Calculated properties

At the DFT-r2SCAN level, orthorhombic Y2HfN (Immm) shows a magnetic moment of 0.00 μB per formula unit. At the r2SCAN+U+rVV10 level, cubic Ni2TiO4 (Fd-3m) shows a total magnetic moment per formula unit of 4.00 μB. According to DFT-r2SCAN, orthorhombic Hf3TiMn3Ir (Pmmm) (remark: doubtful; another spin order may be lower) has a total spin moment of 1.70 μB per formula unit. According to DFT-r2SCAN, hexagonal CaNi2Zn3 (P6/mmm) has a total magnetic moment per formula unit of 0.00 μB. At the vdW-DF-cx level, BaMnNiSbAs (C2221) (remark: another spin order may be lower) shows a M_tot per f.u. of 2.98 μ_B. At the DFT-r2SCAN level, HfPtGa (F-43m) shows a total spin moment of 0.71 μB/formula unit. According to AM05, alpha-Co2Si has a magnetic moment of 0.38 μB/formula unit. According to DFT-PBEsol, TaGeAs (P4/nmm) has a total spin moment per formula unit of 0.00 μB. According to WC, CoPtO3 (Cmmm) has a net magnetic moment of 1.91 μB/formula unit. According to r2SCAN+rVV10, monoclinic Tl3Ac2NpSe6 (C2/m) has a M_tot per f.u. of 0.00 μ_B. At the DFT-PBEsol level, orthorhombic MgFe2O3 (Immm) (remark: another spin order may be lower) shows a magnetic moment of 8.00 μB per formula unit. At the r2SCAN+rVV10 level, orthorhombic Cs2BiCl5 (Cmcm) shows a net magnetic moment of 0.00 μB per formula unit. At the DFT-r2SCAN level, orthorhombic SrCu4Al (Cmmm) shows a net magnetic moment of 0.00 μB/formula unit. At the DFT-r2SCAN level, tetragonal La2Rh2In (P4/mbm) shows a magnetic moment per formula unit of 0.00 μB. At the DFT-r2SCAN level, Nb2V3W6 (C2/m) shows a magnetic moment of 0.00 μB/formula unit. According to DFT-r2SCAN, monoclinic Na3Al3(PO4)4 (P2_1/c) has a total magnetic moment per formula unit of 0.00 μB. According to r2SCAN+U+rVV10, hexagonal BaCoSiO4 (P6_3) (remark: the magnetic order is undecided) has a magnetic moment per formula unit of 0.00 μB. According to r2SCAN+rVV10, monoclinic Na3TcO2N2 (C2) has a magnetic moment of 0.00 μB per formula unit. At the DFT-r2SCAN level, Cu2Sb-type MnAlGe shows a magnetic moment per formula unit of 2.39 μB. At the DFT-PBE level, H2PbFe2As2O10 (C2/m) (remark: other calculations of this phase find no net moment) shows a net moment of 9.30 μB/formula unit. At the r2SCAN+rVV10 level, orthorhombic Rb2Fe3Te4 (Ibam) shows a total spin moment of 0.00 μB per formula unit. According to rev-vdW-DF2, trigonal FeMgSe (P-3m1) (remark: another spin order may be lower) has a magnetic moment of 2.19 μB per formula unit. According to DFT (LDA), monoclinic CaTiCl5 (C2/c) (remark: another spin order may be lower) has a net magnetic moment of 1.00 μB per formula unit. According to r2SCAN+U, CeNb3O9 (Ima2) has a M_tot per f.u. of 0.00 μ_B.